Hf2Ru3In [P4/mmm] by r2SCAN -> ρλ figure of merit along the worst transport axis 16.2 ×10⁻¹⁶ Ω m²